DFT results

crystal  space group  method  remark  result
cubic NiO  -  rVV10  not the ground state  net moment 1.85 μB/formula unit
HgAgSI  P2_12_12_1, orthorhombic  r²SCAN+rVV10  -  magnetic moment per formula unit 0.00 μB
ScIn(OCN)2(OH)4  P1, triclinic  HSE06  -  total magnetic moment 0.00 μB/formula unit
HfAl2MnO6  R3, rhombohedral  HISS  not the ground state  total spin moment 5.0 μB per formula unit
K2Cu2ThS4  C2/m  r2SCAN  -  total spin moment 0.00 μB/formula unit
VTa3Se8  P3m1, trigonal  PBE  another spin order may be lower  magnetic moment 1.01 μB per formula unit
Ge7Si  P-43m, cubic  r2SCAN  -  M_tot per f.u. 0.00 μB
In8Sc7LaSe16  C2/m, monoclinic  HSEsol  -  total spin moment per formula unit 0.00 μB
Ti47AuIn16  Cm  r2SCAN  the magnetic order is undecided  total magnetic moment 0.00 μB/formula unit
C12H8Cl2N4Ni  Fdd2, orthorhombic  r²SCAN+rVV10  -  magnetic moment per formula unit 2.00 μB
Ta15Ba2O32  R-3, rhombohedral  r2SCAN  -  magnetic moment per formula unit 0.00 μB
Ru2Hg2O7  Fd-3m, cubic  r2SCAN  -  magnetic moment 0.00 μB/formula unit
BeRuYB  Pna2_1, orthorhombic  r2SCAN  -  net moment per formula unit 0.00 μB
SnPdNi2O5  Cm, monoclinic  r²SCAN+U+rVV10  -  net moment 0.00 μB/formula unit
Pd4GeV  P-6m2, hexagonal  LDA  another spin order may be lower  total magnetic moment per formula unit 1.53 μB
Mo2W10Sc5Li2Na  P4mm, tetragonal  r2SCAN  the magnetic order is undecided  M_tot per f.u. 0.00 μB